First-principles data

hexagonal Zr₄SiC₃ in P6₃/mmc, Bᵢ center by r2SCAN => binding energy of one added B atom 0.47 eV, volume that one added B atom takes up -1.0 Å³, change of the cell's net moment with one B atom added 0.00 μB